| Formula | Symmetry | Case | Method | Remark | Result |
|---|---|---|---|---|---|
| 4H-SiC | - | Ti–N defect pair (Ti_Si–N_C) | HSE06 | - | total magnetization for charge state q = +1 0 μB; total magnetization for charge state q = 0 1 μB |
| In0.125Al0.375Ga0.5As/In0.875Al0.125As0.8125P0.1875 heterostructure, coherently strained to (001)-oriented InP | - | - | HSE06 + spin-orbit coupling | - | ΔEc (In0.875Al0.125As0.8125P0.1875 relative to In0.125Al0.375Ga0.5As) -0.443 eV; ΔEv (In0.125Al0.375Ga0.5As relative to In0.875Al0.125As0.8125P0.1875) -0.00145 eV; calculated energy gap of In0.125Al0.375Ga0.5As 1.22 eV; calculated energy gap of In0.875Al0.125As0.8125P0.1875 0.778 eV |
| amorphous Se-Te-In-Sn (30 at.% Te, 11 at.% In and 7 at.% Sn, balance Se) | - | - | r2SCAN | a learned potential made the glass | zero-frequency dielectric constant 21.6 |
| Cs2Li2PaTe4 | C2/m, monoclinic | - | r²SCAN+rVV10 | - | highest spin moment in any atom-centred sphere 1.07 μB |
| Y2Fe2Ni15 | R-3m | - | r2SCAN | - | net magnetic moment μ 0.70 μB per atom |
| PtSnTe | P213 | - | r2SCAN | - | formation energy from the elements -0.55 eV/atom |
| Sr4La2Sb3O2 | I4/mmm, tetragonal | - | r²SCAN+rVV10 | - | magnitude of CQ(La) 89.6 MHz; highest nuclear quadrupole resonance frequency of lanthanum 19.2 MHz; main component Vzz of the EFG tensor at O -0.90 ×10²¹ V/m²; EFG asymmetry parameter η at the O site 0.00; magnitude of CQ(O) 0.557 MHz; highest nuclear quadrupole resonance frequency of oxygen 0.167 MHz |
| SrCPH6I3 | Pm, monoclinic | - | HSE06 | - | calculated direct band gap 4.86 eV; calculated E_gap with SO coupling 4.51 eV; calculated direct gap Eg,dir with spin-orbit coupling included 4.57 eV |
| LaAg2Sn(11-20) | P63/mmc, hexagonal | 11.9 Å film | r2SCAN | - | nearest-neighbor distance averaged over all atoms 2.953 Å; slab thickness between the outermost nuclei 9.791 Å; smallest interatomic separation 2.852 Å |
| ordered MgSiP1.5Sb0.5 | C2, monoclinic | - | r2SCAN | doubtful | static εr 11.1 |
| Rb2WF7 | C2/c | - | r²SCAN+U | - | nearest-neighbour W–F distance 1.92 Å; nearest-neighbour Rb–F distance 2.73 Å |
| ScTaRuRh | F-43m | - | r2SCAN | - | average QTAIM atomic volume of Sc 9.4 Å3; average QTAIM atomic volume of Ta 14.7 Å3; average QTAIM atomic volume of Ru 20.2 Å3; average QTAIM atomic volume of Rh 19.7 Å3 |
| LaCe3Ac4N8 | R-3m, rhombohedral | - | r2SCAN | - | density of states at the Fermi energy including spin-orbit interaction 0.64 per eV per atom |
| ordered In0.75Al0.25As0.75Sb0.25 | Pmm2, orthorhombic | - | PET-MAD-S 1.6 (machine-learned potential) | - | bulk modulus B 55 GPa |
| La2Ru2B2C | C2/m, monoclinic | - | r2SCAN | - | stiffness matrix element C11 236 GPa; stiffness matrix element C12 71.2 GPa; stiffness matrix element C13 73.1 GPa; stiffness matrix element C22 184 GPa; stiffness matrix element C23 73.2 GPa; stiffness matrix element C33 160 GPa |
| MnFe3 | P63/mmc, hexagonal | - | r2SCAN | - | net magnetic moment μ 0.75 μB per atom |
| Ni7Au2 | P-31m | - | r2SCAN | - | Im ε_inter at ħω = 0.5 eV 85; Im ε_inter at ħω = 0.75 eV 46; Im ε_inter at ħω = 1 eV 33; Im ε_inter at ħω = 1.25 eV 26; Im ε_inter at ħω = 1.5 eV 27; Im ε_inter at ħω = 2 eV 17 |
| Hg3ZrSe2F6 | P-3m1, trigonal | - | r2SCAN | - | CBM effective mass 0.70 m_0 |
| Pu2Pt2Sn | P4/mbm, tetragonal | - | r2SCAN | - | calculated band-gap energy 0.00 eV |
| NbPd14Zn | P4/mmm, tetragonal | - | r2SCAN | - | L* 86; color coordinate a* 0.00; b* 3; CIE 1976 a,b chroma 3 |
| CaIn2As2 | R-3m, rhombohedral | p-type transport | r²SCAN + spin-orbit coupling | The undoped crystal's own electrons and holes change the coefficient by 10 μV/K or more up to 10¹⁸ per cm³ at 600 K and up to 10¹⁹ at 900 K, and the second set's often at heavier doping and lower temperature too. Those values hang on the gap, and on giving electrons and holes the same relaxation time. r2SCAN usually makes a gap too narrow. HSE06 gives these bands a gap of 0.44 eV | Seebeck coefficient α for a doping density of 1e+18/cm³ at 300 K 309 μV K⁻¹; Seebeck coefficient α for a doping density of 1e+19/cm³ at 300 K 136 μV K⁻¹; Seebeck coefficient α for a doping density of 1e+20/cm³ at 300 K 40 μV K⁻¹ |
| La5Si3 deposited on Si (111), with Li segregation | - | - | r2SCAN | - | interfacial energy γ -0.04 J m⁻² |
| RbNaLiH3 | Imm2 | - | r²SCAN+D3(BJ) | - | atomic volume 15.4 Å³/atom |
| Ba2CeNbO6 | C2/m, monoclinic | - | r²SCAN+U | - | E_VBM − E_VBM(opposite spin) 3.09 eV; spin splitting between the conduction band edges 0.06 eV |